First-principles data

We ran G0W0@r2SCAN, before the exciton on NaLiS (P4/nmm) and found that its theoretical G0W0 band gap without excitonic effects is 5.42 eV.

We ran G0W0@r2SCAN, before the exciton on Na4ZnPCl3 (P63/mmc) and found that its theoretical G0W0 band gap without excitonic effects is 3.27 eV.

We ran G0W0@r2SCAN, before the exciton on Sc4(SO3)(SO4)5 (P1) and found that its theoretical G0W0 band gap without excitonic effects is 7.48 eV.

We ran G0W0@r2SCAN, before the exciton on NaBaP (P-62m) and found that its theoretical G0W0 band gap without excitonic effects is 1.83 eV.

We ran G0W0@r2SCAN, before the exciton on Ba2ZrSnO6 (P4/mmm) and found that its theoretical G0W0 band gap without excitonic effects is 4.35 eV.

We ran G0W0@r2SCAN, before the exciton on Rb4SnCl6 (R-3c) and found that its theoretical G0W0 band gap without excitonic effects is 6.11 eV.

When Cs2HfF6 (P-3m1) is calculated with G0W0@r2SCAN, before the exciton, the theoretical G0W0 band gap without excitonic effects is 11.83 eV.